Simulation summary

TlSr$_2$Nb$_3$O$_{10}$ (P4/mmm)
functional: r²SCAN
field gradient Vzz (Tl): 4.31 ×10²¹ V/m²
field gradient's asymmetry (Tl): 0.00
field gradient Vzz (Sr): 1.84 ×10²¹ V/m²
field gradient's asymmetry (Sr): 0.00
quadrupole coupling size (Sr): 13.6 MHz
highest NQR line (Sr): 2.27 MHz

Na$_2$PdIrF$_8$ (P$\bar{1}$)
functional: r²SCAN
field gradient Vzz (Na): -0.63 ×10²¹ V/m²
field gradient's asymmetry (Na): 0.88
quadrupole coupling size (Na): 1.58 MHz
highest NQR line (Na): 0.885 MHz